At the r²SCAN + SOC level, MgHfN2 in R-3m, rhombohedral shows a undoped Seebeck coefficient (a, 900 K) of -476 μV/K and a undoped Seebeck coefficient (c, 900 K) of -382 μV/K.

At the r2SCAN meta-GGA level, LaY6Sc2 in P-62m, hexagonal shows a density of 4.39 g/cm³.

According to r2SCAN meta-GGA, the NdGd3Ge4O14(10-14) surface in R-3m, rhombohedral has a surface energy of 1.27 J/m².

According to r2SCAN meta-GGA, ordered BeTe0.5S0.5 in I-42d, tetragonal has a largest longitudinal e of 0.31 C/m², a largest longitudinal d of 2.3 pC/N, a largest shear d of 4.0 pC/N, a size of hydrostatic d of 0.0 pC/N, a largest longitudinal g of 31.8 mV m/N and a largest thickness coupling k2 of 0.8 %.

At the DFT (PBEsol) level, a Mn-on-Ti substitution (Mn(Ti)) in Hf2Nb2TiC5 in R3m, rhombohedral (site fraction 1/4) shows a density of states within about 0.4 eV of the Fermi level of 0.297 states/eV per atom, a spin polarisation near the Fermi level of -4.35 %, a net spin moment of the cell of 1.8 μB and a largest spin moment on one atom of 2.028 μB.

At the r2SCAN meta-GGA level, SrPd2Ga3 in P6/mmm, hexagonal shows a resistivity times mean free path along worst axis of 12.5 ×10⁻¹⁶ Ω m².

According to HSE06 hybrid DFT, a (010)-oriented film of TaRu (t ≈ 10 Å, outermost Ru atoms replaced with Ni) has a calculated band gap of 0.00 eV.

At the DFT (PBEsol) level, SrLaPdIn in F-43m, cubic shows a bulk modulus of 52 GPa.

According to r²SCAN shifted to the HSE06 gap, K2(O2)Cl in I4/mmm, tetragonal has a calculated onset above band gap of 1.73 eV, a direct absorption at 589 nm of 0.00 per μm and an efficiency of an ideal solar cell 0.5 μm thick by direct absorption of 0.9 %.

At the PBEsol+SOC level, Sc2C in P-3m1 shows a density of states within about 0.2 eV of the Fermi level of 0.914 states/eV per atom and a mean Fermi velocity of 2.082 10⁵ m/s.

At the r2SCAN meta-GGA level, Fe4CoSiB2 in I4/mcm, tetragonal shows a permittivity at 633 nm (ε2) of 18.

At the r2SCAN meta-GGA level, CaMgCu2 in R-3m, rhombohedral shows an interband ε2 (0.5 eV) of 70, an interband ε2 (0.75 eV) of 39, an interband ε2 (1 eV) of 18, an interband ε2 (1.25 eV) of 10, an interband ε2 (1.5 eV) of 6.7 and an interband ε2 (2 eV) of 4.8.